Calculated properties

When hexagonal NbSi<sub>2</sub> is calculated with a learned potential, quasi-harmonic to first order, at constant pressure, without any electrons' part, on a structure that the potential relaxed and DFT didn't, the heat capacity at constant pressure at 300 K by a learned potential is 65.4 J/(mol K). Experiment gives NbSi2 (P6222) a heat capacity of 15.443 cal/(mol K) (298 K).

When Mg3NbNi8Ga3Ge [Pm-3m] is calculated with a learned potential, quasi-harmonic to first order, at constant pressure, without any electrons' part, on a structure that the potential relaxed and DFT didn't, the heat capacity at constant pressure at 300 K by a learned potential is 382 J/(mol K).

When monoclinic MgAs<sub>4</sub> [P2<sub>1</sub>/c, #14] is calculated with a learned potential, quasi-harmonic to first order, at constant pressure, without any electrons' part, on a structure that the potential relaxed and DFT didn't, the heat capacity at constant pressure at 300 K by a learned potential is 117.0 J/(mol K).

When orthorhombic Ni<sub>2</sub>GeSi [Pmn2<sub>1</sub>, #31] is calculated with a learned potential, quasi-harmonic to first order, at constant pressure, without any electrons' part, on a structure that the potential relaxed and DFT didn't, the heat capacity at constant pressure at 300 K by a learned potential is 91.2 J/(mol K).

We ran a learned potential, quasi-harmonic to first order, at constant pressure, without any electrons' part, on a structure that the potential relaxed and DFT didn't on Ag2Al2Te3S [C2] and found that its heat capacity at constant pressure at 300 K by a learned potential is 185.6 J/(mol K).

When Hf2ZrO6 [P42/mnm] is calculated with a learned potential, quasi-harmonic to first order, at constant pressure, on a structure that the potential relaxed and DFT didn't, the heat capacity at constant pressure at 300 K by a learned potential is 172.8 J/(mol K).

We ran a learned potential, quasi-harmonic to first order, at constant pressure, on a structure that the potential relaxed and DFT didn't on C40 WSi<sub>2</sub> and found that its heat capacity at constant pressure at 300 K by a learned potential is 64.8 J/(mol K). Experiment gives WSi2 (I4/mmm) a heat capacity of 15.35 cal/(mol K) (293 K).

When Li6Ni3In5GaO15 [C2/c] is calculated with a learned potential, quasi-harmonic to first order, at constant pressure, without any electrons' part, on a structure that the potential relaxed and DFT didn't, the heat capacity at constant pressure at 300 K by a learned potential is 609 J/(mol K).

When monoclinic Tl<sub>2</sub>In<sub>2</sub>Se<sub>3</sub> [P2<sub>1</sub>/c, #14] is calculated with a learned potential, quasi-harmonic to first order, at constant pressure, without any electrons' part, on a structure that the potential relaxed and DFT didn't, the heat capacity at constant pressure at 300 K by a learned potential is 172.9 J/(mol K).

When cubic AlSb [F-43m, #216] is calculated with a learned potential, quasi-harmonic to first order, at constant pressure, without any electrons' part, on a structure that the potential relaxed and DFT didn't, the heat capacity at constant pressure at 300 K by a learned potential is 45.4 J/(mol K). In experiments on AlSb (F-43m), the heat capacity is 46.4 J/(mol K) (zincblende, 298.15 K).

When TaNb3N4 [P-6m2] is calculated with a learned potential, quasi-harmonic to first order, at constant pressure, without any electrons' part, on a structure that the potential relaxed and DFT didn't, the heat capacity at constant pressure at 300 K by a learned potential is 145.6 J/(mol K).

When rhombohedral BeGaBO<sub>4</sub> [R3, #146] is calculated with a learned potential, quasi-harmonic to first order, at constant pressure, without any electrons' part, on a structure that the potential relaxed and DFT didn't, the heat capacity at constant pressure at 300 K by a learned potential is 98.0 J/(mol K).